First-principles data

According to r2SCAN+rVV10, K4ZrTe4 (space group P42/nmc) has a vibrational entropy (50 K) of 99.0 J/(mol K), a vibrational entropy (100 K) of 210.6 J/(mol K), a vibrational entropy (200 K) of 350.1 J/(mol K), a vibrational entropy (298 K) of 436.5 J/(mol K), a vibrational entropy (600 K) of 591.3 J/(mol K) and a vibrational entropy (1000 K) of 705.6 J/(mol K). At the r2SCAN+rVV10 level, NaSnN (space group P63mc) shows a vibrational entropy (50 K) of 6.0 J/(mol K), a vibrational entropy (100 K) of 22.8 J/(mol K), a vibrational entropy (200 K) of 54.3 J/(mol K), a vibrational entropy (298 K) of 78.0 J/(mol K), a vibrational entropy (600 K) of 126.0 J/(mol K) and a vibrational entropy (1000 K) of 163.2 J/(mol K). At the r2SCAN level, La4O4SeS2 (space group Amm2) shows a vibrational entropy (50 K) of 30 J/(mol K), a vibrational entropy (100 K) of 97 J/(mol K), a vibrational entropy (200 K) of 220 J/(mol K), a vibrational entropy (298 K) of 311 J/(mol K), a vibrational entropy (600 K) of 491 J/(mol K) and a vibrational entropy (1000 K) of 628 J/(mol K). At the r2SCAN level, Ag3Mg4F12 (space group Im-3) shows a vibrational entropy (50 K) of 42 J/(mol K), a vibrational entropy (100 K) of 141 J/(mol K), a vibrational entropy (200 K) of 334 J/(mol K), a vibrational entropy (298 K) of 486 J/(mol K), a vibrational entropy (600 K) of 792 J/(mol K) and a vibrational entropy (1000 K) of 1028 J/(mol K). At the r2SCAN level, LaAlSe2 (space group Pm) shows a vibrational entropy (50 K) of 15.6 J/(mol K), a vibrational entropy (100 K) of 50.8 J/(mol K), a vibrational entropy (200 K) of 105.6 J/(mol K), a vibrational entropy (298 K) of 142.4 J/(mol K), a vibrational entropy (600 K) of 210.0 J/(mol K) and a vibrational entropy (1000 K) of 260.8 J/(mol K). At the r2SCAN+U level, NbV2O6 (space group P1) shows a vibrational entropy (50 K) of 5.4 J/(mol K), a vibrational entropy (100 K) of 27.0 J/(mol K), a vibrational entropy (200 K) of 89.1 J/(mol K), a vibrational entropy (298 K) of 147.6 J/(mol K), a vibrational entropy (600 K) of 279.0 J/(mol K) and a vibrational entropy (1000 K) of 387.0 J/(mol K). At the r2SCAN+U level, LuMnO3 (space group Pnma) shows a vibrational entropy (50 K) of 7.5 J/(mol K), a vibrational entropy (100 K) of 25.5 J/(mol K), a vibrational entropy (200 K) of 65.5 J/(mol K), a vibrational entropy (298 K) of 101.0 J/(mol K), a vibrational entropy (600 K) of 177.0 J/(mol K) and a vibrational entropy (1000 K) of 238.0 J/(mol K). At the r2SCAN+rVV10 level, AgScTe2 (space group P-421m) shows a vibrational entropy (50 K) of 31.2 J/(mol K), a vibrational entropy (100 K) of 75.6 J/(mol K), a vibrational entropy (200 K) of 136.0 J/(mol K), a vibrational entropy (298 K) of 174.0 J/(mol K), a vibrational entropy (600 K) of 242.8 J/(mol K) and a vibrational entropy (1000 K) of 293.6 J/(mol K). At the r2SCAN level, CoCr2Se4 (space group C2/m) shows a vibrational entropy (50 K) of 19.6 J/(mol K), a vibrational entropy (100 K) of 72.1 J/(mol K), a vibrational entropy (200 K) of 164.5 J/(mol K), a vibrational entropy (298 K) of 228.2 J/(mol K), a vibrational entropy (600 K) of 345.8 J/(mol K) and a vibrational entropy (1000 K) of 434.0 J/(mol K). At the r2SCAN level, barium pentafluoroaluminate (BaAlF5) (space group P212121) shows a vibrational entropy (50 K) of 14.0 J/(mol K), a vibrational entropy (100 K) of 46.9 J/(mol K), a vibrational entropy (200 K) of 111.3 J/(mol K), a vibrational entropy (298 K) of 163.8 J/(mol K), a vibrational entropy (600 K) of 272.3 J/(mol K) and a vibrational entropy (1000 K) of 358.4 J/(mol K). According to r2SCAN+rVV10, Ag2In2Se3S (space group C2) has a vibrational entropy (50 K) of 74.4 J/(mol K), a vibrational entropy (100 K) of 154.4 J/(mol K), a vibrational entropy (200 K) of 268.0 J/(mol K), a vibrational entropy (298 K) of 342.4 J/(mol K), a vibrational entropy (600 K) of 478.4 J/(mol K) and a vibrational entropy (1000 K) of 579.2 J/(mol K). According to r2SCAN+U, InCrO3 (space group Pnma) has a vibrational entropy (50 K) of 5.0 J/(mol K), a vibrational entropy (100 K) of 20.5 J/(mol K), a vibrational entropy (200 K) of 57.0 J/(mol K), a vibrational entropy (298 K) of 90.5 J/(mol K), a vibrational entropy (600 K) of 165.0 J/(mol K) and a vibrational entropy (1000 K) of 225.5 J/(mol K). At the r2SCAN level, Hf2ON2 (space group I4/mmm) shows a vibrational entropy (50 K) of 9.0 J/(mol K), a vibrational entropy (100 K) of 30.0 J/(mol K), a vibrational entropy (200 K) of 71.5 J/(mol K), a vibrational entropy (298 K) of 105.5 J/(mol K), a vibrational entropy (600 K) of 179.0 J/(mol K) and a vibrational entropy (1000 K) of 239.0 J/(mol K). According to r2SCAN, CsKNi(CN)4 (space group C2/c) has a vibrational entropy (50 K) of 54 J/(mol K), a vibrational entropy (100 K) of 125 J/(mol K), a vibrational entropy (200 K) of 231 J/(mol K), a vibrational entropy (298 K) of 309 J/(mol K), a vibrational entropy (600 K) of 465 J/(mol K) and a vibrational entropy (1000 K) of 591 J/(mol K). According to r2SCAN+rVV10, Ca4Bi2O (space group I4/mmm) has a vibrational entropy (50 K) of 35.7 J/(mol K), a vibrational entropy (100 K) of 96.6 J/(mol K), a vibrational entropy (200 K) of 191.1 J/(mol K), a vibrational entropy (298 K) of 254.8 J/(mol K), a vibrational entropy (600 K) of 372.4 J/(mol K) and a vibrational entropy (1000 K) of 460.6 J/(mol K). At the r2SCAN level, scandium oxysulfide (Sc2O2S) (space group P-3m1) shows a vibrational entropy (50 K) of 2.5 J/(mol K), a vibrational entropy (100 K) of 16.0 J/(mol K), a vibrational entropy (200 K) of 56.0 J/(mol K), a vibrational entropy (298 K) of 92.0 J/(mol K), a vibrational entropy (600 K) of 169.0 J/(mol K) and a vibrational entropy (1000 K) of 230.5 J/(mol K). Experiment gives Sc2O2S (hexagonal, P63/mmc) a standard entropy of 90.8 J/(mol K) (298 K). According to r2SCAN+U, MnHf(AsO4)2 (space group I-4m2) has a vibrational entropy (50 K) of 12 J/(mol K), a vibrational entropy (100 K) of 53 J/(mol K), a vibrational entropy (200 K) of 148 J/(mol K), a vibrational entropy (298 K) of 227 J/(mol K), a vibrational entropy (600 K) of 400 J/(mol K) and a vibrational entropy (1000 K) of 542 J/(mol K). According to r2SCAN, BaMg4Ge3 (space group P4/mmm) has a vibrational entropy (50 K) of 24.0 J/(mol K), a vibrational entropy (100 K) of 84.8 J/(mol K), a vibrational entropy (200 K) of 189.6 J/(mol K), a vibrational entropy (298 K) of 261.6 J/(mol K), a vibrational entropy (600 K) of 396.8 J/(mol K) and a vibrational entropy (1000 K) of 497.6 J/(mol K). At the r2SCAN level, La2O2Te (space group I4/mmm) shows a vibrational entropy (50 K) of 20.0 J/(mol K), a vibrational entropy (100 K) of 56.5 J/(mol K), a vibrational entropy (200 K) of 115.0 J/(mol K), a vibrational entropy (298 K) of 157.5 J/(mol K), a vibrational entropy (600 K) of 239.0 J/(mol K) and a vibrational entropy (1000 K) of 301.5 J/(mol K). According to r2SCAN, Bi7O5F11 (space group C2) has a vibrational entropy (50 K) of 85 J/(mol K), a vibrational entropy (100 K) of 239 J/(mol K), a vibrational entropy (200 K) of 501 J/(mol K), a vibrational entropy (298 K) of 692 J/(mol K), a vibrational entropy (600 K) of 1065 J/(mol K) and a vibrational entropy (1000 K) of 1352 J/(mol K). According to r2SCAN, KPdZrF7 (space group Pnna) has a vibrational entropy (50 K) of 29 J/(mol K), a vibrational entropy (100 K) of 89 J/(mol K), a vibrational entropy (200 K) of 195 J/(mol K), a vibrational entropy (298 K) of 275 J/(mol K), a vibrational entropy (600 K) of 436 J/(mol K) and a vibrational entropy (1000 K) of 560 J/(mol K). At the r2SCAN level, AgCrSnS4 (space group Imma) shows a vibrational entropy (50 K) of 21.7 J/(mol K), a vibrational entropy (100 K) of 64.4 J/(mol K), a vibrational entropy (200 K) of 145.6 J/(mol K), a vibrational entropy (298 K) of 205.1 J/(mol K), a vibrational entropy (600 K) of 320.6 J/(mol K) and a vibrational entropy (1000 K) of 408.8 J/(mol K). According to r2SCAN+U, BaSr7MnTi7O24 (space group R3m) has a vibrational entropy (50 K) of 52 J/(mol K), a vibrational entropy (100 K) of 220 J/(mol K), a vibrational entropy (200 K) of 572 J/(mol K), a vibrational entropy (298 K) of 864 J/(mol K), a vibrational entropy (600 K) of 1480 J/(mol K) and a vibrational entropy (1000 K) of 1968 J/(mol K). According to r2SCAN, Ruddlesden–Popper Sr3Ti2O7 (space group I4/mmm) has a vibrational entropy (50 K) of 17 J/(mol K), a vibrational entropy (100 K) of 70 J/(mol K), a vibrational entropy (200 K) of 180 J/(mol K), a vibrational entropy (298 K) of 269 J/(mol K), a vibrational entropy (600 K) of 455 J/(mol K) and a vibrational entropy (1000 K) of 602 J/(mol K). At the r2SCAN level, half-Heusler ZrCoSb (space group F-43m) shows a vibrational entropy (50 K) of 5.4 J/(mol K), a vibrational entropy (100 K) of 25.2 J/(mol K), a vibrational entropy (200 K) of 63.3 J/(mol K), a vibrational entropy (298 K) of 90.3 J/(mol K), a vibrational entropy (600 K) of 140.4 J/(mol K) and a vibrational entropy (1000 K) of 178.2 J/(mol K). At the r2SCAN level, Nb10Ga6C (space group P-31m) shows a vibrational entropy (50 K) of 32 J/(mol K), a vibrational entropy (100 K) of 141 J/(mol K), a vibrational entropy (200 K) of 347 J/(mol K), a vibrational entropy (298 K) of 495 J/(mol K), a vibrational entropy (600 K) of 777 J/(mol K) and a vibrational entropy (1000 K) of 991 J/(mol K). At the r2SCAN level, SrCaZn2F8 (space group I-4) shows a vibrational entropy (50 K) of 31 J/(mol K), a vibrational entropy (100 K) of 98 J/(mol K), a vibrational entropy (200 K) of 228 J/(mol K), a vibrational entropy (298 K) of 325 J/(mol K), a vibrational entropy (600 K) of 520 J/(mol K) and a vibrational entropy (1000 K) of 670 J/(mol K). According to r2SCAN, half-Heusler NiZnSb has a vibrational entropy (50 K) of 10.8 J/(mol K), a vibrational entropy (100 K) of 37.5 J/(mol K), a vibrational entropy (200 K) of 79.5 J/(mol K), a vibrational entropy (298 K) of 107.4 J/(mol K), a vibrational entropy (600 K) of 158.4 J/(mol K) and a vibrational entropy (1000 K) of 196.5 J/(mol K). According to r2SCAN, AgAsSeO6 (space group P312) has a vibrational entropy (50 K) of 18.0 J/(mol K), a vibrational entropy (100 K) of 47.7 J/(mol K), a vibrational entropy (200 K) of 108.9 J/(mol K), a vibrational entropy (298 K) of 164.7 J/(mol K), a vibrational entropy (600 K) of 294.3 J/(mol K) and a vibrational entropy (1000 K) of 402.3 J/(mol K). According to r2SCAN+rVV10, Ca5As4 (space group Cmce) has a vibrational entropy (50 K) of 28.8 J/(mol K), a vibrational entropy (100 K) of 104.4 J/(mol K), a vibrational entropy (200 K) of 228.6 J/(mol K), a vibrational entropy (298 K) of 311.4 J/(mol K), a vibrational entropy (600 K) of 464.4 J/(mol K) and a vibrational entropy (1000 K) of 577.8 J/(mol K). According to r2SCAN, CaAl2O4 (space group P21/c) has a vibrational entropy (50 K) of 5.6 J/(mol K), a vibrational entropy (100 K) of 25.2 J/(mol K), a vibrational entropy (200 K) of 70.7 J/(mol K), a vibrational entropy (298 K) of 112.7 J/(mol K), a vibrational entropy (600 K) of 210.7 J/(mol K) and a vibrational entropy (1000 K) of 294.0 J/(mol K). In the lab, it shows a standard entropy of 114 J/(mol K) (298 K). At the r2SCAN level, terbium sesquisulfide (Tb2S3) (space group Pnma) shows a vibrational entropy (50 K) of 16.0 J/(mol K), a vibrational entropy (100 K) of 51.5 J/(mol K), a vibrational entropy (200 K) of 114.5 J/(mol K), a vibrational entropy (298 K) of 159.0 J/(mol K), a vibrational entropy (600 K) of 242.5 J/(mol K) and a vibrational entropy (1000 K) of 305.5 J/(mol K).